Calculated properties

## HfSnF6 (space group #148)
derived from VASP (r2SCAN) and from the RPA on formation and cohesion (on r2SCAN's orbitals) results
RPA formation energy minus that of the density functional: 0.15 eV per atom

## copper(I) selenide (Cu2Se) (space group #96)
derived from our DFT code (r2SCAN) and from the RPA on formation and cohesion (on r2SCAN's orbitals) results
RPA formation energy minus that of the density functional: -0.07 eV per atom